Calculations on TaNbP2 [Imm2] with DFT-PBEsol yield a unit cell volume of 124.2 Å³ and a number of atoms in the cell of 8. Calculations on LiIr(SO4)2 [C2/m, monoclinic] with DFT (r2SCAN) yield a unit cell volume (Z = 2) of 267.4 Å³. Calculations on Sc6In2ON [P4/mmm, tetragonal] with DFT-PBEsol yield a conventional cell volume (Z = 1) of 171.4 Å³. With DFT (r2SCAN), we obtain for Sc4NiPt2Pd [R-3m, rhombohedral] a cell volume (hexagonal axes) of 415.5 Å³ and a number of atoms in the cell of 24. With r²SCAN0, we obtain for BiCu3O2(SeO3)2Cl [Pmmn] a unit cell volume (Z = 2) of 440.4 Å³. With PET-OMat-S (machine-learned potential), we obtain for RbICl2 [R-3m] a conventional cell volume (hexagonal axes) of 437.0 Å³, a number of formula units Z of 3 and a volume per atom of 36.41 Å³. With hybrid DFT (HSE06), we obtain for TlLuF4 [Pnma, orthorhombic] a unit cell volume (24 atoms) of 370.3 Å³. Calculations on AgGaSe2O8 [C2/m, monoclinic] with GAM yield a unit cell volume of 348.7 Å³ and a number of atoms in the cell of 24. With DFT (r2SCAN), we obtain for SrRhGa4 [Pmma] a cell volume (Z = 2) of 232.4 Å³. With DFT (r2SCAN), we obtain for ZrTcSb [F-43m, cubic] a volume of the conventional unit cell of 258.5 Å³ and a number of formula units Z of 4. With r²SCAN+U, we obtain for Mn3O8 [P-3] a unit cell volume of 145.5 Å³ and a number of formula units Z of 1. With SG4, we obtain for Sn5CdTe6 [C2/m, monoclinic] a volume of the unit cell of 719.2 Å³ and a number of formula units Z of 2. With DFT-PBEsol, we obtain for GaAl3As3Bi [R3m, rhombohedral] a volume of the unit cell (hexagonal axes, 24 atoms) of 598.5 Å³ and a volume per atom of 24.94 Å³. With AM05, we obtain for MoIrZn [P4mm, tetragonal] a unit cell volume of 85.00 Å³ and a number of atoms in the cell of 6. With HISS, we obtain for PbCd3Zn2Se6 [Cm, monoclinic] a cell volume V of 647.1 Å³, a number of formula units Z of 2 and a volume per atom of 26.96 Å³. With DFT (r2SCAN), we obtain for Zn3Ga7 [C2/m, monoclinic] a volume of the conventional unit cell (20 atoms) of 333.6 Å³. Calculations on BaIr4Al4 [P4/mmm, tetragonal] with r²SCAN+rVV10 yield a unit cell volume of 476.5 Å³ and a number of atoms in the cell of 27. Calculations on RuTaNbO6 [C2/m] with DFT-PBEsol yield a unit cell volume of 406.2 Å³ and a number of atoms in the cell of 36. Calculations on KLi2P9 [P1, triclinic] with hybrid DFT (HSE06) yield a conventional cell volume (Z = 2) of 604.3 Å³. With r²SCAN+rVV10, we obtain for Cr2Se2BrCl [Pmm2, orthorhombic] a unit cell volume (6 atoms) of 134.9 Å³. Calculations on ZrTiCl8 [P2, monoclinic] with r²SCAN+D3(BJ) yield a unit cell volume of 259.0 Å³ and a number of formula units Z of 1. With r²SCAN+U, we obtain for MnSc2TiO6 [P21/c] a cell volume V (20 atoms) of 217.0 Å³. Calculations on Pb3As2Te6 [R-3m] with r²SCAN+rVV10 yield a unit cell volume (hexagonal axes) of 1026 Å³, a number of atoms in the cell of 33 and a volume per atom of 31.08 Å³. Calculations on MoAl2 [P6/mmm, hexagonal] with DFT-PBEsol yield a unit cell volume (3 atoms) of 44.65 Å³ and a volume per atom of 14.88 Å³.